AlCo2Nd2 (No. 71), under 10 GPa pressure
functional: GGA-PBEsol
remark: doubtful: the average over energy may be far from the value at the Fermi level itself, and can even change the other way
density of states within about 0.2 eV of the Fermi level: 2.855 states/eV per atom

NbTaW2 (No. 225)
functional: r²SCAN
density of states within about 0.2 eV of the Fermi level: 0.704 states/eV per atom
mean Fermi velocity: 6.936 10⁵ m/s

In2Pt3W (No. 123)
functional: SCAN+rVV10
density of states within about 0.2 eV of the Fermi level: 0.509 states/eV per atom

Sn2HgBi2 (P-1), (100) surface, 8.8 Å film
functional: LDA
remark: doubtful
density of states within about 0.2 eV of the Fermi level: 0.463 states/eV per atom

Pd4Au4Bi (I4/mmm), (110) surface, 12.3 Å film
functional: r²SCAN
density of states within about 0.2 eV of the Fermi level: 0.360 states/eV per atom

Hf2InMg (No. 225)
functional: SCAN
density of states within about 0.2 eV of the Fermi level: 0.798 states/eV per atom
mean Fermi velocity: 3.485 10⁵ m/s

C3Lu2Mo2 (No. 12), +1.5% equibiaxial strain in (001)
functional: WC
density of states within about 0.2 eV of the Fermi level: 0.324 states/eV per atom

Hf4N (No. 221), uniaxially strained by -0.75% along [001]
functional: HSE
density of states within about 0.2 eV of the Fermi level: 0.771 states/eV per atom
energy relative to the unstrained cell: 0.548 meV/atom
uniaxial stress, positive in tension: -1.360 GPa

HfIr2Sc2 (No. 164), uniaxially strained by +1.5% along [11-20]
functional: rev-vdW-DF2
density of states within about 0.2 eV of the Fermi level: 0.593 states/eV per atom

Ge2LaPdSi (No. 107)
functional: MS2
density of states within about 0.2 eV of the Fermi level: 0.261 states/eV per atom

Al3InN3Sb (No. 8)
functional: AM05
density of states within about 0.2 eV of the Fermi level: 0.213 states/eV per atom

Sc4S3 (Cmmm)
functional: BLYP
density of states within about 0.2 eV of the Fermi level: 0.537 states/eV per atom

Ir3Zn (No. 47)
functional: GGA-PBEsol
density of states within about 0.2 eV of the Fermi level: 0.837 states/eV per atom
mean Fermi velocity: 3.778 10⁵ m/s
shear modulus (Hill average): 129.4 GPa
Young's modulus (Hill average): 339.6 GPa
Drude plasma energy (mean over directions): 5.681 eV
resistivity times mean free path, ρλ (mean over directions): 7.640 10⁻¹⁶ Ω m²

Cu3Au-type InPt3
functional: GGA-PBEsol
density of states within about 0.2 eV of the Fermi level: 0.755 states/eV per atom
mean Fermi velocity: 3.940 10⁵ m/s

BiLa3Sb3Sc (No. 38)
functional: GAM
density of states within about 0.2 eV of the Fermi level: 0.195 states/eV per atom

BaRu2Ge2 (Fddd), at 6 GPa
functional: r²SCAN
density of states within about 0.2 eV of the Fermi level: 0.256 states/eV per atom

AuInNiPd (No. 47), -1% equibiaxial strain in (001)
functional: WC
density of states within about 0.2 eV of the Fermi level: 0.281 states/eV per atom

Cu3O (No. 182), with the lattice vectors of Cu3N
functional: SG4
density of states within about 0.2 eV of the Fermi level: 0.203 states/eV per atom

Ta2VW3 (No. 123), with the lattice vectors of TiTa2W3
functional: optB88-vdW
density of states within about 0.2 eV of the Fermi level: 0.834 states/eV per atom

MgScIn6 (P4/mmm)
functional: LAK
density of states within about 0.2 eV of the Fermi level: 0.512 states/eV per atom

Ag5Au4In, thin film exposing the (100) face, around 7 Å in thickness, indices relative to the ordered structure's axes
functional: HSE
remark: doubtful
density of states within about 0.2 eV of the Fermi level: 0.173 states/eV per atom

Zn2GaAl (C2/m), at 8 GPa
functional: r²SCAN
density of states within about 0.2 eV of the Fermi level: 0.271 states/eV per atom
mean Fermi velocity: 14.48 10⁵ m/s

CO2Ta2W (No. 38), with the lattice vectors of Ta2WCN2
functional: LDA
density of states within about 0.2 eV of the Fermi level: 0.567 states/eV per atom

CuPPd (No. 129)
functional: mBEEF
density of states within about 0.2 eV of the Fermi level: 0.517 states/eV per atom

Hg2GeSiAs4 (I-42m), on the lattice of Cd2GeSiAs4
functional: r²SCAN
density of states within about 0.2 eV of the Fermi level: 0.147 states/eV per atom

RuCo2NiAl2 (P3m1), at 7.5 GPa
functional: GGA-PBEsol
density of states within about 0.2 eV of the Fermi level: 0.834 states/eV per atom
spin polarisation near the Fermi level: 11.48 %
largest spin moment on one atom: 0.639 μB

W4NbMo5 (P4/mmm)
functional: HSE
remark: doubtful
density of states within about 0.2 eV of the Fermi level: 0.452 states/eV per atom

NiAs-type AlAs (P63/mmc), +2% uniaxial strain along [0001]
functional: HSEsol+SOC
density of states within about 0.2 eV of the Fermi level: 0.167 states/eV per atom
mean Fermi velocity: 6.569 10⁵ m/s
uniaxial stress, positive in tension: 2.853 GPa

Hf3Si2 (P4/mbm)
functional: optB86b-vdW
density of states within about 0.2 eV of the Fermi level: 0.718 states/eV per atom

BaY2S3 (P-3m1), (10-10) surface, 13.8 Å film
functional: r²SCAN
density of states within about 0.2 eV of the Fermi level: 0.427 states/eV per atom

BaIn4Sb2 (No. 12)
functional: r²SCAN
density of states within about 0.2 eV of the Fermi level: 0.260 states/eV per atom

Cl3CsNb (No. 194)
functional: GGA-PBEsol
remark: doubtful: the k-mesh, or the interpolation on it, may be too coarse
density of states within about 0.2 eV of the Fermi level: 0.093 states/eV per atom